Simulation summary

With anisotropic Eliashberg theory in r2SCAN, we obtain for Ti8C5 (R-3m, rhombohedral) an anisotropic Eliashberg Tc (r2SCAN) of 0.0 K. Calculations on ScNbGaC (P63mc) with anisotropic Eliashberg theory in r2SCAN yield an anisotropic Eliashberg Tc (r2SCAN) of 0.2 K.